DFT-r2SCAN predicts that BaTb₂O₄ (Pnma, #62) has a rms displacement at 298 K (Ba, a) of 0.078 Å, a rms displacement at 298 K (Ba, b) of 0.078 Å, a rms displacement at 298 K (Ba, c) of 0.085 Å, a rms displacement at 298 K (Tb, a) of 0.069 Å, a rms displacement at 298 K (Tb, b) of 0.062 Å and a rms displacement at 298 K (Tb, c) of 0.067 Å. r2SCAN+U predicts that Nd2MnPdO6 (P21/c) (temperature: 300) has a share of the heat-carrying phonons' scattering that is by four-phonon collisions at 300 K by the Boltzmann equation in r2SCAN+U of 4.0 % and a free path beyond which half of the heat is carried at 300 K by the Boltzmann equation in r2SCAN+U of 35.0 nm. DFT-r2SCAN predicts that TiV (P21/m) has a volume of 15.9 Å³ per atom. DFT-HSE06 predicts that ordered Ba₀.₅Sr₀.₅Au₂ (P6/mmm, #191) has a computed band gap of 0.00 eV. DFT-r2SCAN gives As on W's site in amorphous WO3 (mean over sites, Fermi level at the valence band's top, against black As and bcc W) (remark: the same calculation in HSE06 failed its lab check; a learned potential made the glass) a formation energy (charge 0) of 5.95 eV, a formation energy (charge -1) of 6.36 eV, a formation energy (charge -2) of 9.12 eV and a formation energy (charge -3) of 11.13 eV. r2SCAN with HSE06's shift predicts that amorphous Sb19Ge12Se69 (remark: a learned potential made the glass; this method failed a lab check: Tauc gap, between like materials) has a computed Tauc gap of 1.504 eV. DFT-PBEsol gives Ti₂CuZn₃ (R3̄m, #166) a net moment of 0.40 μB per atom. r2SCAN+SOC predicts that electron carriers in lithium monophosphide (P2₁/c, #14) (remark: The undoped crystal's own electrons and holes change the coefficient by 10 μV/K or more up to 10¹⁸ per cm³ at 900 K, and the second set's often at heavier doping and lower temperature too. Those values hang on the gap, and on giving electrons and holes the same relaxation time. r2SCAN usually makes a gap too narrow. HSE06 gives these bands a gap of 1.49 eV) has a Seebeck coefficient at 300 K (doping 1e+18 per cm³) of -428 μV/K, a Seebeck coefficient at 300 K (doping 1e+19 per cm³) of -237 μV/K, a Seebeck coefficient at 300 K (doping 1e+20 per cm³) of -91 μV/K and a Seebeck coefficient at 300 K (doping 1e+21 per cm³) of -51 μV/K. DFT-r2SCAN gives In₃O₂F₅ (Pnma, #62) an electrons per atom (filled shells, In 5s) of 0.5, a band centre from the valence band top (filled shells, In 5s) of -5.29 eV, an electrons per atom (filled shells, In 5p) of 0.6, a band centre from the valence band top (filled shells, In 5p) of -3.81 eV, an electrons per atom (filled shells, O 2p) of 4.9 and a band centre from the valence band top (filled shells, O 2p) of -1.73 eV. DFT-r2SCAN gives LaNiRhGe₂ (P4/nmm, #129) an energy of formation of -0.86 eV per atom. r2SCAN+rVV10 predicts that KCdInBr₆ (P3̄1c, #163) has a mean Bader charge (K) of 0.86 e, a mean Bader charge (Cd) of 1.10 e, a mean Bader charge (In) of 1.55 e and a mean Bader charge (Br) of -0.58 e. DFT-r2SCAN gives MgZr₃Ni₈ (R3m, #160) a nearest neighbours (Ni–Ni) of 2.40 Å, a nearest neighbours (Zr–Ni) of 2.76 Å and a nearest neighbours (Mg–Ni) of 2.79 Å. DFT-PBEsol gives dicobalt boride (I4/mcm, #140) a resistivity at 300 K (a) of 18 μΩ cm and a resistivity at 300 K (c) of 11 μΩ cm. In experiments on Co2B (I4/mcm), the resistivity is 33 μΩ cm (298 K). TASK gives ordered InP₀.₅As₀.₂₅Sb₀.₂₅ (I4̄, #82) a hole mass (harmonic mean over directions) of 0.158 m_e. DFT-HSE06 gives neutral Niᵢ in Pt₃NiAl₅ (P3m1, #156) (36-atom cell) a density of states within about 0.4 eV of the Fermi level of 0.394 states/eV per atom. TM gives Ta₃Ni₄ (I4/mmm, #139) (-2% uniaxial strain along [100]) a computed band gap of 0.00 eV. r2SCAN+rVV10 gives PtSeTe/ZrSSe bilayer (remark: unreliable, as it has next to no gap) a binding energy of 14.68 meV/Å², a spacing of 3.594 Å and an interface dipole of -0.336 eV. r2SCAN+rVV10 predicts that Cs₂EuSnCl₆ (Fm3̄m, #225) has a highest NQR line (Cl) of 4.87 MHz. DFT-r2SCAN predicts that La₂Y₂Sn₂O (I4/mmm, #139) has a computed band gap of 0.00 eV. DFT-r2SCAN predicts that Ta₂SnC (P6₃/mmc, #194) has a net moment of 0.00 μB per atom. DFT-r2SCAN gives Sc₃InO₂ (Pmmn, #59) a mean Bader basin volume (Sc) of 12.7 Å³, a mean Bader basin volume (In) of 43.0 Å³ and a mean Bader basin volume (O) of 13.4 Å³. DFT-r2SCAN gives Ti₂Au (I4/mmm, #139) a bulk modulus of 147 GPa. r2SCAN+U+rVV10 gives CoCl₂·6H₂O (C2/m, #12) a field gradient Vzz (Co) of -11.0 ×10²¹ V/m², a field gradient's asymmetry (Co) of 0.66, a quadrupole coupling size (Co) of 111 MHz, a highest NQR line (Co) of 22.8 MHz, a field gradient Vzz (Cl) of 5.19 ×10²¹ V/m² and a field gradient's asymmetry (Cl) of 0.04. DFT-r2SCAN predicts that neutral V_O in zinc orthostannate (Cmmm, #65) (site 4j at 0 0.28 0.5, O-rich) (remark: Another defect let the crystal relax to a form that is 15 meV per atom lower, so the crystal is unstable at 0 K, and these numbers are for the undistorted form) has a unrelaxed formation energy of 4.25 eV and a change of net moment of 0.0 μB.